Within r2SCAN+U, FeAs₃O₉ (space group Cc, #9) is found to have a nearest neighbours (As–O) of 1.64 Å and a nearest neighbours (Fe–O) of 1.99 Å.

Within r2SCAN, Ni₆RuGa (space group Fmmm, #69) is found to have a nearest neighbours (Ni–Ni) of 2.41 Å and a nearest neighbours (Ru–Ga) of 2.52 Å.

Within r2SCAN, VCu₃Zn₂ (space group P4/mmm, #123) is found to have a nearest neighbours (Cu–Zn) of 2.58 Å and a nearest neighbours (V–V) of 2.61 Å.

Li₂₃Sr₆ (space group Fm-3m, #225) was studied in r2SCAN, where its nearest neighbours (Li–Li) equals 3.06 Å and its nearest neighbours (Li–Sr) equals 3.64 Å.

Within r2SCAN+U+rVV10, RbPbCoCl5 (space group C2/c) is found to have a nearest neighbours (Co–Cl) of 2.28 Å, a nearest neighbours (Pb–Cl) of 2.76 Å and a nearest neighbours (Rb–Cl) of 3.13 Å.

AlAsO₄ (aluminum arsenate) (space group P2₁, #4) was studied in r2SCAN, where its nearest neighbours (As–O) equals 1.66 Å and its nearest neighbours (Al–O) equals 1.72 Å.

hanawaltite (Hg₇O₃Cl₂) was studied in r2SCAN, where its nearest neighbours (Hg–O) equals 2.03 Å and its nearest neighbours (Hg–Cl) equals 2.53 Å.

C₁₄H₈BrFe₂NO₆S₂ (space group P-1, #2) was studied in r2SCAN+rVV10, where its nearest neighbours (C–Br) equals 1.90 Å.